Calculated properties

1. cubic Pt7Au in No. 225, Li interstitial defect (Li_i): r²SCAN partial atomic volume of a single added Li atom 13.5 Å3, M_tot(host cell + one Li atom) − M_tot(host cell) 8.18 Bohr magnetons